Calculated properties

Within r²SCAN, orthorhombic MgTi$_{5}$As$_{2}$O$_{16}$ (#65) is found to have a net magnetisation of 0.00 μB per formula unit. Mn2InPaO6 (R3) was studied in r²SCAN+U, where its net magnetisation equals 0.00 μB per formula unit. Within r²SCAN, alpha-SnO (P4/nmm) is found to have a net magnetisation of 0.00 μB per formula unit. CoCuAg8 (Cmmm) was studied in HSE06 (remark: not the ground state), where its net magnetisation equals 2.05 μB per formula unit. Within PBEsol, monoclinic RbTl$_{2}$Tb$_{3}$S$_{6}$ (#12) (remark: another spin order may be lower) is found to have a net magnetisation of 18.0 μB per formula unit. orthorhombic Y$_{2}$AlS (#63) was studied in r²SCAN, where its net magnetisation equals 0.00 μB per formula unit. Within PBEsol, Nb3V2N6 (P63/mcm) is found to have a net magnetisation of 0.66 μB per formula unit. monoclinic Bi$_{2}$Ni$_{4}$O$_{9}$ (#4) was studied in r²SCAN, where its net magnetisation equals 0.00 μB per formula unit. MgFe2Pd9 (P4/mmm) was studied in r²SCAN, where its net magnetisation equals 9.11 μB per formula unit. tetragonal RhCo$_{3}$Ni$_{2}$Pt$_{6}$ (#139) was studied in mBEEF (remark: another spin order may be lower), where its net magnetisation equals 10.38 μB per formula unit. Within PBE, hexagonal K$_{2}$Au$_{2}$TeSe (#189) is found to have a net magnetisation of 0.00 μB per formula unit. Within r²SCAN+U, rhombohedral NiFe$_{3}$O$_{6}$ (#146) (remark: the magnetic order is undecided) is found to have a net magnetisation of 2.0 μB per formula unit. Within r²SCAN, Na2MnSnS4 (P2/m) is found to have a net magnetisation of 0.00 μB per formula unit. Within r²SCAN, orthorhombic YIrSb (#62) is found to have a net magnetisation of 0.00 μB per formula unit. Within r²SCAN+rVV10, orthorhombic MgSnSiO$_{5}$ (#58) is found to have a net magnetisation of 0.00 μB per formula unit. tetragonal Zr$_{3}$TiO$_{8}$ (#121) was studied in r²SCAN, where its net magnetisation equals 0.00 μB per formula unit. Within r²SCAN, YPdAu2 (Pmmn) is found to have a net magnetisation of 0.00 μB per formula unit. Within r²SCAN+rVV10, tetragonal NaPd$_{4}$P$_{2}$ (#136) is found to have a net magnetisation of 0.00 μB per formula unit. Rh5Sn (Cmmm) was studied in r²SCAN, where its net magnetisation equals 0.00 μB per formula unit. Within rVV10, rhombohedral ReAg$_{2}$Cl$_{6}$ (#148) (remark: not the ground state) is found to have a net magnetisation of 3.00 μB per formula unit. Within r²SCAN, orthorhombic CrGe$_{2}$S$_{3}$ (#71) (remark: another spin order may be lower) is found to have a net magnetisation of 4.00 μB per formula unit. Within r²SCAN, orthorhombic V$_{2}$FeNiP$_{2}$ (#26) is found to have a net magnetisation of 0.00 μB per formula unit. Rh6In2Sn3B2 (P-62m) was studied in r²SCAN, where its net magnetisation equals 0.00 μB per formula unit. Within r²SCAN+rVV10, tetragonal Na$_{4}$AgBr$_{5}$ (#139) is found to have a net magnetisation of 0.00 μB per formula unit.